Computed values

Crystal; Space group; Method; Result
Pt4Ni2Pd3; Immm; MACE-MPA-0 (machine-learned potential); unit cell volume (18 atoms) 263.2 Å³
FePtNi; C2; SevenNet-0 (machine-learned potential); unit-cell volume (12 atoms) 153.7 Å³
In3CdSr2; Cm; PET-OMat-S (machine-learned potential); "unit cell volume (12 atoms) 364.7 Å³; volume per atom 30.39 Å³"
ordered Ba0.75Sr0.25; Fm-3m; GGA-PBEsol; "unit-cell volume 904.1 Å³; number of atoms in the cell 16; volume per atom 56.51 Å³"